DFT results

GePt6SiTa in P-6 by DFT (PBEsol) → unit-cell volume (9 atoms) 138.7 Å³
As2InZn2 in I4/mmm by PET-OMAD-S (machine-learned potential) → unit-cell volume (Z = 2) 199.4 Å³
Si2TiZr in Pmmm by DFT (PBE) → unit-cell volume 65.58 Å³, number of formula units Z 1
Th3Pt in Pnma by DFT (r2SCAN) → unit-cell volume (Z = 4) 467.5 Å³
N4NbTi4 in I4/m by DFT (r2SCAN) → unit-cell volume (18 atoms) 191.7 Å³, volume per atom 10.65 Å³
Al2Ge2Y in P-3m1 by r2SCAN+rVV10 → unit-cell volume 102.5 Å³, number of formula units Z 1
CaSrF4 in R-3m by PBE+D3(BJ) → unit-cell volume (hexagonal axes) 271.6 Å³, number of formula units Z 3
Mg3O2S2Zn in C2 by DFT (r2SCAN) → unit-cell volume 257.2 Å³, number of formula units Z 2